Simulation summary

Ca$_3$PbS$_4$ (R$\bar{3}$m, No. 166) / perturbation theory for the dielectric response (r2SCAN) / high-frequency dielectric constant ε$_∞$ used in the polaron model: 5.66